Calculated properties

formula & space group & case & functional & remark & result \\
\hline
tetragonal Ti$_{2}$Ni$_{9}$Ga & P4/mmm & - & DFT (r2SCAN) & - & ρλ figure of merit along the worst transport axis 34.5 ×10⁻¹⁶ Ω m²; spin polarization of the current -3 % \\
paralaurionite (lead hydroxychloride) & - & C$_\text{O}$ defect & r2SCAN+rVV10 with HSE06 band edges & - & unpaired-spin count for q = -2 0.00 \\
rhombohedral BaZrO$_{3}$ (barium zirconate) & R-3c & V$_\text{O}$ defect & r2SCAN with HSE06 band edges & further charges may be stable & unpaired-spin count for q = +2 0.00; unpaired-spin count for q = +1 1; unpaired-spin count for q = 0 0.00 \\
monoclinic Ta$_{2}$RuPt$_{6}$ & C2/m & - & DFT (r2SCAN) & - & asymmetry parameter of the electric field gradient at Ta 0.88; magnitude of e²qQ/h at the Ta site 354 MHz; highest NQR transition frequency for Ta 69.4 MHz; V$_{zz}$ at the Ru nucleus -5.21 ×10²¹ V/m²; asymmetry parameter of the electric field gradient at Ru 0.36 \\
Li4CaEuGe2 & Pmm2 & - & DFT (r2SCAN) & - & d$_{NN}$(Li–Li) 2.61 angstrom; distance between the nearest lithium and germanium atoms 2.68 angstrom; distance between the nearest calcium and germanium atoms 3.12 angstrom; distance between the nearest europium and germanium atoms 3.14 angstrom \\
amorphous In60Sn24Si16 oxide & - & - & DFT (r2SCAN) & a learned potential made the glass & total dielectric constant (electronic + ionic) 12.879 \\
tetragonal Ba$_{4}$Bi$_{2}$N & I4/mmm & - & r2SCAN+rVV10 & - & N 2p electron count per atom (filled states) 4.5; nitrogen 2p band centre (filled states only, Fermi level at zero) -1.46 eV \\
cubic PtGe (platinum monogermanide) & P2$_{1}$3 & - & DFT (r2SCAN) & without LO-TO splitting & maximum zone-center phonon frequency (no LO-TO splitting) 185 cm^-1 \\
cubic Ag$_{3}$Ga$_{8}$ & Pm-3m & - & DFT (r2SCAN) & - & shear elastic modulus 20.4 GPa; Young's modulus 55.6 GPa; Poisson's ratio 0.36; crystallographic density D$_{x}$ 6.95 g/cm^3; bulk modulus under hydrostatic loading 67.4 GPa; elastic anisotropy index Aᵁ 0.87 \\
DyCl$_{3}$(001) grown on Zn$_{2}$SnO$_{4}$(100) [spinel (110)] & - & - & r2SCAN+rVV10 & - & interface separation energy 0.683 J m⁻²; minimum atom–atom distance between film and substrate 2.12 angstrom; potential step due to the interface dipole 0.884 eV \\
a-(SiO$_{2}$)$_{0.459}$(TiO$_{2}$)$_{0.365}$(Nb$_{2}$O$_{5}$)$_{0.176}$ & - & - & r2SCAN+rVV10 & a learned potential made the glass & constant-volume specific heat (harmonic approximation, 500 K) 0.747 J/(g K); constant-volume specific heat (harmonic approximation, 600 K) 0.783 J/(g K) \\
monolayer PtSe$_{2}$ in contact with TaSe$_{2}$ & - & - & r2SCAN+rVV10 & - & unrelaxed W$_{sep}$ 0.294 J m⁻²; monolayer–substrate separation 3.317 angstrom; contact work function 5.586 eV; change in E$_{vac}$ after adding the 2D layer -0.193 eV \\
ZrSn2O6 & P-31m & - & DFT (r2SCAN) & - & electron effective mass in the ab plane 0.41 mₑ; electron effective mass along the c axis 0.43 mₑ \\
SrSiN2 & P21/c & holes & HSE06+SOC & - & maximum S²σ/τ at 300 K 11 ×10¹⁰ W/(m K² s); maximum S²σ/τ at 600 K 29 ×10¹⁰ W/(m K² s); maximum S²σ/τ at 900 K 43 ×10¹⁰ W/(m K² s) \\
monoclinic Y$_{3}$Pt$_{2}$Si$_{4}$ & C2/m & - & DFT (r2SCAN) & - & energy width ΔE of the hyperbolic window 0.00 eV; mean interband ε″ (800–2500 nm) 31 \\
Ba$_{5}$Nb$_{4}$O$_{15}$(0001) grown on BaMg$_{2}$Sb$_{2}$(0001) & - & - & r2SCAN+rVV10 & - & interface separation energy 0.680 J m⁻²; minimum atom–atom distance between film and substrate 2.08 angstrom; potential step due to the interface dipole -2.54 eV \\
Na2ThAs2 & P-3m1 & +2.4% biaxial strain in the (11-20) plane & vdW-DF-cx & - & lowest optical-branch frequency at the BZ center (negative for an imaginary mode) 97.46 cm^-1 \\
BaNi2F6 & Pnma & - & r2SCAN+U & - & shear elastic modulus 30 GPa; Young's modulus 80 GPa \\
tetragonal Sr$_{2}$HfO$_{4}$ & I4$_{1}$/acd & - & DFT (r2SCAN) & - & V$_{zz}$ at the Sr nucleus -9.60 ×10²¹ V/m²; asymmetry parameter of the electric field gradient at Sr 0.66; magnitude of e²qQ/h at the Sr site 70.8 MHz; highest NQR transition frequency for Sr 11.4 MHz; V$_{zz}$ at the Hf nucleus 4.39 ×10²¹ V/m²; asymmetry parameter of the electric field gradient at Hf 0.00 \\
hexagonal MgPtIn & P-62m & - & DFT (r2SCAN) & - & V$_{zz}$ at the Mg nucleus -1.33 ×10²¹ V/m²; asymmetry parameter of the electric field gradient at Mg 0.13; magnitude of e²qQ/h at the Mg site 6.38 MHz; highest NQR transition frequency for Mg 1.91 MHz; V$_{zz}$ at the In nucleus -2.85 ×10²¹ V/m²; asymmetry parameter of the electric field gradient at In 0.45 \\
BaNi3FeO8 & C2/m & - & hybrid DFT (HSE06) & - & computed electronic band gap 2.1 eV \\
rhombohedral ZrTa(PO$_{4}$)$_{3}$ & R3c & - & r2SCAN shifted to the HSE06 gap & - & E$_{onset}$ (direct absorption, α = 1/μm) 5.54 eV; computed absorption threshold measured from the band-gap energy 0.04 eV; E$_{onset}$ (direct absorption, α = 10/μm) 5.82 eV; α$_{dir}$(589 nm) 0.00 per μm; photovoltaic efficiency limit of a 0.5 μm film from direct optical transitions 0.0 % \\
a-Ge$_{30}$P$_{10}$Te$_{43}$Se$_{17}$ (at.%) & - & - & r2SCAN+rVV10 & a learned potential made the glass & constant-volume specific heat (harmonic approximation, 500 K) 0.263 J/(g K); constant-volume specific heat (harmonic approximation, 600 K) 0.264 J/(g K) \\
tetragonal WFePd$_{6}$ & P4/mmm & - & DFT (r2SCAN) & - & density of states at the Fermi energy 0.50 per eV per atom \\
MnCu5Sn2 & P4/mmm & - & DFT (r2SCAN) & - & formation energy 0.0 eV atom⁻¹ \\
tetragonal ScNiIn$_{5}$ & P4/mmm & - & DFT (r2SCAN) & - & average volume per atom 21 Å³ per atom \\
C16H8N2 & P-1 & at 1 GPa & HSE06+D3(BJ) & - & computed minimum direct band gap 2.077 eV \\
La4Ti5Si4O22 & C2/m & (010) surface, ending in half a plane of Ti2O12 over La4Ti3Si4O10 & r2SCAN+U & - & m$_{loc}$ of the uppermost Ti sites 0.48 Bohr magnetons \\
tetragonal NiSiP$_{2}$ & P-4m2 & P-4m2 configuration & PBEsol+DMFT & - & highest long-lived on-site d-electron moment in the paramagnetic (PM) phase 0.075 Bohr magnetons; maximum short-time (τ = 0) d-shell moment 1.020 Bohr magnetons; quasiparticle mass enhancement factor m*/m$_{b}$ 1.232 \\
trigonal Al$_{6}$N$_{5}$P & P31m & ε$_{biax}$ = +2.4% in the (0001) plane, all other strains zero & HSE06+BSE & - & real part of the complex refractive index at 589 nm with excitonic effects 2.463 \\
HfZn2Ge & P4/mmm & - & DFT (r2SCAN) & - & distance between the nearest hafnium and germanium atoms 2.78 angstrom; d$_{NN}$(Zn–Zn) 2.78 angstrom \\
tetragonal Pd$_{4}$Pt$_{4}$Sb & I4/mmm & - & DFT (r2SCAN) & - & computed electronic band gap 0.0 eV \\